DFT (r2SCAN) run on LiScSn (F-43m, #216) finished: volume of the unit cell (12 atoms) = 252.5 Å³
r2SCAN+rVV10 run on CoMo6Te6 (C2/m, #12) finished: cell volume = 629.5 Å³, number of formula units Z = 2
DFT (PBEsol) run on Ba3Co2O9Sc (P-3m1, #164) (remark: doubtful) finished: cell volume V (15 atoms) = 182.4 Å³
DFT (r2SCAN) run on YMg3N3 (R-3m) finished: unit cell volume (hexagonal axes) = 1103 Å³, number of atoms in the cell = 84